Li3Fe2HP4O14 in P-1 / r2SCAN+U / unit cell volume 273.1 Å³ / number of atoms in the cell 24
EuHI in P4/nmm / r2SCAN+rVV10 / unit cell volume 147.5 Å³ / number of atoms in the cell 6
RhGa4 in P-421c / SevenNet-0 (machine-learned potential) (remark: doubtful: it relaxed to a cell whose proportions differ from the given one's by over 8%) / unit cell volume 172.3 Å³ / number of atoms in the cell 10
Ta5MoN6 in Pmm2 / rev-vdW-DF2 / unit cell volume 127.6 Å³ / number of atoms in the cell 12
ordered Ge0.5Si0.5O2 in F-43m / PBEsol / unit cell volume (24 atoms) 453.6 Å³
Ti2CuAl5 in Cmmm / EAM (force field) / unit cell volume 261.8 Å³ / number of atoms in the cell 16
SnGe3Se4S4 in P1 / rev-vdW-DF2 / unit cell volume 323.3 Å³ / number of formula units Z 1 / volume per atom 26.94 Å³
Sc2BiSbO8 in Cmmm / BLYP / unit cell volume 325.0 Å³ / number of formula units Z 2 / volume per atom 13.54 Å³
B1 GaAs / SevenNet-0 (machine-learned potential) / unit cell volume 153.7 Å³ / number of atoms in the cell 8
BeZnSe2 in P-4m2 / PBEsol+D3 / unit cell volume 76.30 Å³ / number of atoms in the cell 4 / volume per atom 19.07 Å³
Ga3Al2InSb6 in Cm / MACE-MPA-0 (machine-learned potential) / unit cell volume 597.1 Å³ / number of formula units Z 2
LiTaO3 in P4/mbm / PET-MAD-S 1.6 (machine-learned potential) / unit cell volume (10 atoms) 113.2 Å³
LiBeAsO3 in P-1 / HSE06 / unit cell volume (Z = 2) 149.8 Å³ / volume per atom 12.48 Å³
Rb3K3OTe2 in Fmm2 / LDA / unit cell volume (36 atoms) 1163 Å³ / volume per atom 32.30 Å³
SrCaH2Br2 in P4mm / r²SCAN / unit cell volume 124.3 Å³ / number of formula units Z 1
TaIrSi2 in Pmc21 / HSE03 / unit cell volume 115.7 Å³ / number of formula units Z 2